- tetragonal Cs<sub>2</sub>KCa<sub>2</sub>F<sub>7</sub> in I4/mmm, tetragonal: DFT-HSE06 cell volume V 479.8 Å³, number of formula units Z 2
- tetragonal Bi<sub>2</sub>OS<sub>2</sub> in P4/nmm, tetragonal: r2SCAN+D4 cell volume V (10 atoms) 217.5 Å³
- B1 ScN: DFT-r2SCAN cell volume V 91.01 Å³, number of formula units Z 4
- rhombohedral Ca<sub>4</sub>NiS<sub>6</sub> in R-3c, rhombohedral: DFT-PBEsol cell volume V (hexagonal axes) 1332 Å³, number of atoms in the cell 66, volume per atom 20.18 Å³
- ZnAl<sub>2</sub>O<sub>4</sub> spinel: DFT-PBEsol volume of the conventional unit cell (Z = 8) 531.1 Å³
- tetragonal Nb<sub>3</sub>S<sub>2</sub> in I4/mmm, tetragonal: r2SCAN+D3(BJ) unit cell volume (Z = 2) 169.3 Å³, volume per atom 16.93 Å³
- hexagonal V<sub>2</sub>PdC in P6<sub>3</sub>/mmc, hexagonal: DFT-r2SCAN unit-cell volume (8 atoms) 93.76 Å³
- orthorhombic W<sub>4</sub>Ru<sub>2</sub>CoCu in Amm2, orthorhombic: MACE-MPA-0 (machine-learned potential) cell volume 228.9 Å³, number of atoms in the cell 16, volume per atom 14.31 Å³
- orthorhombic MnZnCoGaN in Pmmm, orthorhombic: DFT-PBE volume of the conventional unit cell 60.67 Å³, number of formula units Z 1
- Ra3TiNb2O9 in C2/m: r2SCAN+U unit cell volume 424.2 Å³, number of atoms in the cell 30, volume per atom 14.14 Å³
- ZrPtZn2 in F-43m: DFT-PBEsol unit cell volume 253.5 Å³, number of formula units Z 4
- hexagonal Hg<sub>3</sub>AsS<sub>4</sub>Cl in P6<sub>3</sub>mc, hexagonal: DFT-r2SCAN unit cell volume (Z = 2) 452.5 Å³, volume per atom 25.14 Å³
- 1T-NiTe2 in P-3m1: DFT-r2SCAN volume of the conventional unit cell 70.17 Å³, number of atoms in the cell 3, volume per atom 23.39 Å³
- monoclinic FeOCl in P2/c, monoclinic: LDA+U cell volume 92.60 Å³, number of formula units Z 2
- La2In3Ge3 in Pmmm: DFT-r2SCAN unit cell volume 195.5 Å³, number of atoms in the cell 8
- rhombohedral CrMo<sub>4</sub> in R-3m, rhombohedral: HISS unit cell volume (hexagonal axes, Z = 3) 218.5 Å³, volume per atom 14.57 Å³